Computed values

Crystal	Symmetry	Theory	Remark	Result
AuInTe2	I-42m	HSE06	-	calculated smallest valence-to-conduction band separation at the same k-point 1.89 eV
Ba2V3O9	P21	r2SCAN+U	-	calculated smallest valence-to-conduction band separation at the same k-point 1.72 eV
Hg2Zn3(CN)4Cl2	Cm	HSE06	-	calculated smallest valence-to-conduction band separation at the same k-point 3.22 eV
rhombohedral HoOF	-	HSE06	4f levels left out	calculated smallest valence-to-conduction band separation at the same k-point 6.79 eV
K2U3O9	P4mm	r2SCAN+U	-	calculated smallest valence-to-conduction band separation at the same k-point 1.29 eV
HfGeTe4	Pmn21	r²SCAN	-	calculated smallest valence-to-conduction band separation at the same k-point 0.85 eV
Li2SrTiO4	I-4	r2SCANh	-	calculated smallest valence-to-conduction band separation at the same k-point 5.87 eV; density 3.28 g cm⁻³; energy relative to competing phases 160 meV/atom
LiScPN3	Cc	HSE06	-	calculated smallest valence-to-conduction band separation at the same k-point 3.97 eV; density 3.15 g cm⁻³